crystal  space group  method  result
face-centered cubic Au  -  MACE-MPA-0 (machine-learned potential)  unit cell volume (4 atoms) 72.33 Å³
TiGeO$_{4}$  P$\bar{4}$2$_{1}$m  PBEsol  volume of the unit cell 119.0 Å³; number of formula units Z 2